{"formula": "hexagonal Rh3Ni intermetallic", "sg": "P-6m2", "xc": "GGA-PBEsol", "C13 [GPa]": 188.6, "C33 [GPa]": 449.8, "C44 [GPa]": 77.84, "Poisson's ratio (Voigt–Reuss–Hill average)": 0.330, "vL (polycrystal) [km/s]": 5.920, "polycrystalline transverse sound velocity [km/s]": 2.985}
{"formula": "tetragonal KMn2Zn2As3 (potassium manganese zinc arsenide)", "sg": "P-4m2", "xc": "r²SCAN", "magnetic moment per atom [μ_B/atom]": 0.00}
{"formula": "AuCu3-type YSn3", "xc": "GGA-PBE", "average band velocity magnitude at EF [10⁵ m/s]": 6.887}
{"formula": "ZnSiN2", "sg": "P3m1", "xc": "GGA-PBE", "remark": "doubtful: it includes the strain energy of another functional's geometry", "ΔEf [eV atom⁻¹]": -0.40}